[r²SCAN] B3Ir2 [P63/mmc, no. 194]: states at Fermi level with spin-orbit coupling = 0.21 per eV per atom, cohesive energy with spin-orbit coupling = 6.41 eV/atom
[HSE] Ge5SiTa10 [I422, no. 97], gallium atom occupying a germanium lattice site (9-fold site), doped with 5% gallium: density of states within about 0.4 eV of the Fermi level = 0.297 states/eV per atom
[r²SCAN+rVV10] PdSe(001)/Cu2ZnGeSe4(001): shortest distance across = 2.45 Å
[r²SCAN] Ca5Cu6O12 [P2/c, no. 13], (001) face, terminated by half a layer of Cu, with O and Ca beneath: outer atoms move out from slab middle (Cu) = -0.51 Å